When CuSnBi (space group F-43m) is calculated with OFR2, the cell volume V is 284.5 Å³, the number of atoms in the cell is 12 and the volume per atom is 23.71 Å³. We ran DFT-r2SCAN on tetragonal Mg26AgO27 (space group I4/mmm, no. 139) and found that its cell volume V (108 atoms) is 1013 Å³.